compound  space group  theory  remark  result
Hf5ZrB3N2  P1  r²SCAN  -  density of states within about 0.4 eV of the Fermi energy 0.330 states/eV per atom; E_mix (ref. Zr6B3N2 and Hf6B3N2, both C2/m) 0.777 meV/atom
Co4V2SiGe3  Amm2  HSE06  doubtful: the cell isn't fully relaxed  density of states within about 0.4 eV of the Fermi energy 0.261 states/eV per atom; spin polarization near E_F 41.50 %; maximum site-projected spin moment 2.569 Bohr magnetons; E_mix (ref. Co2VSi2 and Co2VGe2, both I4/mmm) -111.4 meV/atom